Computed values

| compound | symmetry | theory | result |
|---|---|---|---|
| BaLaTi2O6 | Fm-3m | r²SCAN | volume of the conventional unit cell 498.0 Å³; number of formula units Z 4 |
| Al$_{3}$Ga$_{2}$GeLa$_{6}$ | C2, No. 5 | PET-MAD-S 1.6 (machine-learned potential) | volume of the conventional unit cell 674.7 Å³; number of formula units Z 2; volume per atom 28.11 Å³ |
| Al$_{3}$Li$_{5}$Si$_{4}$Y$_{2}$ | Immm, No. 71 | GGA-PBE | volume of the conventional unit cell (Z = 2) 498.4 Å³ |
| CaIr$_{2}$Ti$_{2}$ | I4/mmm, No. 139 | r²SCAN | volume of the conventional unit cell 193.8 Å³; number of formula units Z 2 |
| CeKO$_{8}$S$_{2}$ | P$\bar{1}$, No. 2 | r²SCAN+U | volume of the conventional unit cell (Z = 2) 321.4 Å³ |
| AuGa$_{3}$Sc$_{2}$ | Pmm2, No. 25 | r²SCAN | volume of the conventional unit cell (Z = 1) 107.6 Å³; volume per atom 17.93 Å³ |
| CoGaMg | Pmmm, No. 47 | r²SCAN | volume of the conventional unit cell (Z = 1) 49.29 Å³ |
| GaInPSb | R3m, No. 160 | PET-MAD-S 1.6 (machine-learned potential) | volume of the conventional unit cell (hexagonal axes) 326.0 Å³; number of formula units Z 3 |
| As$_{2}$GaIn$_{2}$P | I$\bar{4}$m2, No. 119 | GGA-PBEsol | volume of the conventional unit cell 304.6 Å³; number of formula units Z 2 |
| O$_{4}$OsSb | P2$_{1}$/m, No. 11 | r²SCAN | volume of the conventional unit cell (Z = 2) 155.6 Å³ |
| AlGa$_{5}$N$_{4}$Sb$_{2}$ | P3m1, No. 156 | PET-MAD-S 1.6 (machine-learned potential) | volume of the conventional unit cell (12 atoms) 196.7 Å³ |
| Cd$_{4}$Na$_{3}$S$_{8}$V | P$\bar{4}$, No. 81 | r²SCAN+rVV10 | volume of the conventional unit cell (16 atoms) 402.7 Å³ |
| Ga2Al2PAs3 | Cm | PET-OMat-S (machine-learned potential) | volume of the conventional unit cell 367.0 Å³; number of formula units Z 2 |
| digallium pentatelluride | Cmc2$_{1}$, No. 36 | r²SCAN+rVV10 | volume of the conventional unit cell 906.4 Å³; number of atoms in the cell 28 |
| CdCu$_{2}$S$_{2}$SiTe$_{2}$ | C2, No. 5 | r²SCAN | volume of the conventional unit cell 371.0 Å³; number of atoms in the cell 16 |
| CdPdTi$_{6}$ | Pm$\bar{3}$, No. 200 | SCAN+rVV10 | volume of the conventional unit cell (Z = 1) 131.8 Å³ |
| BCl$_{2}$H$_{8}$InNa$_{4}$O$_{8}$ | P$\bar{4}$m2, No. 115 | r²SCAN | volume of the conventional unit cell 276.5 Å³; number of formula units Z 1 |
| Ru$_{5}$Ta | P$\bar{6}$2m, No. 189 | WC | volume of the conventional unit cell 84.56 Å³; number of formula units Z 1 |
| Hf5ZrCoIn2 | Amm2 | r²SCAN | volume of the conventional unit cell (Z = 2) 373.8 Å³; volume per atom 20.77 Å³ |
| MoS$_{3}$TeW | P3m1, No. 156 | PBE+D3(BJ) | volume of the conventional unit cell (6 atoms) 112.9 Å³ |
| YGa2N3 | P3m1 | PET-MAD-S 1.6+D3(BJ) (machine-learned potential) | volume of the conventional unit cell 161.4 Å³; number of formula units Z 2 |
| Ag4Hg5Al | P4/mmm | r²SCAN | volume of the conventional unit cell (10 atoms) 198.2 Å³ |
| HfN$_{3}$SiZr | I4mm, No. 107 | r²SCAN | volume of the conventional unit cell 129.0 Å³; number of formula units Z 2; volume per atom 10.75 Å³ |
| BaYPt2 | P4/mmm | r²SCAN+SOC | volume of the conventional unit cell (4 atoms) 97.45 Å³ |
| Ni7PtSi8 | P-1 | r²SCAN | volume of the conventional unit cell (32 atoms) 394.9 Å³ |
| galena (lead sulfide) | - | GGA-PBEsol | volume of the conventional unit cell (8 atoms) 205.6 Å³ |
| Cs3Rb3H3Br2Cl | Cm | GGA-PBEsol | volume of the conventional unit cell 842.4 Å³; number of atoms in the cell 24 |
| double perovskite AgBr$_{6}$Cs$_{2}$Tl | - | HSE06+D3 | volume of the conventional unit cell (40 atoms) 1332 Å³ |
| MnMoNbV$_{5}$ | Amm2, No. 38 | GGA-PBEsol | volume of the conventional unit cell 214.7 Å³; number of formula units Z 2; volume per atom 13.42 Å³ |
| Ti4CoIr | P42/mmc | r²SCAN | volume of the conventional unit cell 355.4 Å³; number of formula units Z 4; volume per atom 14.81 Å³ |
| AuCsPS$_{2}$Se | C2/m, No. 12 | r²SCAN+rVV10 | volume of the conventional unit cell 668.2 Å³; number of atoms in the cell 24 |
| Cd2Be2SSe3 | Amm2 | HSE | volume of the conventional unit cell 345.8 Å³; number of formula units Z 2 |